At the r²SCAN level, Ge5Si2C in Cmm2, no. 35 (at a pressure of 16 GPa) shows an electronic DOS in a window of about ±0.2 eV centered on the Fermi energy of 0.032 states/eV per atom. At the r²SCAN level, CuAu4Zn2Ge in R-3m shows a calculated energy band gap of 0.00 eV. According to r2SCAN+U, at the ground state's structure, Cs3Y2I9 in C2/c has an estimated energy separation from the Ce³⁺ 5d state to the conduction band minimum of 0.60 eV. At the GGA-PBEsol level, Ag7Pt intermetallic in C2/m, no. 12 shows a cell volume per atom of 16.4 Å3/atom. According to HSE06, americium tin sulfide (Am2SnS5) in Pbam, no. 55 has a calculated smallest direct band-gap energy Eg,dir of 0.43 eV. At the r²SCAN level, YNbRu2 intermetallic in Fm-3m, no. 225 shows an intraband plasma frequency of 2.63 eV, a Fermi velocity vF (rms) of 5.29 ×10⁵ m/s and a product of resistivity and mean free path of 38.9 ×10⁻¹⁶ Ω m². According to r2SCAN+rVV10, C8H32N4O16P4 in P-1, no. 2 has a conduction-band density-of-states effective mass of 0.82 m₀, a NC (300 K) of 1.9e+19 per cm³, an energy offset of the second conduction band from the first of 0.90 eV, an effective mass (holes) of 15 m₀, a hole DOS mass mdh of 12 m₀ and an effective valence band density of states (300 K) of 9.9e+20 per cm³. At the r²SCAN level, RuNi2Al3 in P4/mmm shows an electronic DOS in a window of about ±0.2 eV centered on the Fermi energy of 0.347 states/eV per atom, a GH of 108.4 GPa, a Hill Young's modulus EH of 272.6 GPa, an elastic constant C11 of 286.9 GPa, an elastic constant C12 of 147.1 GPa and an elastic constant C13 of 118.8 GPa. At the HSE06 level, barium cadmium chloride (BaCdCl4) in P4/nbm, no. 125 shows a calculated smallest direct band-gap energy Eg,dir of 5.45 eV and a calculated Eg^SOC of 5.42 eV. According to HSE06, a random alloy of Al3.733Sb0.267C3 in R-3m has a calculated energy band gap of 1.34 eV. According to r2SCAN+rVV10, barium calcium silver arsenide (BaCaAg2As2) in P-3m1, no. 164 has a splitting of the top two valence bands of 0.00 eV. At the r²SCAN level, non-crystalline GeSbTeSe (atomic ratio Ge:Sb:Te:Se = 14:23:56:7) (remark: a learned potential made the glass) shows a static dielectric constant of 35.6.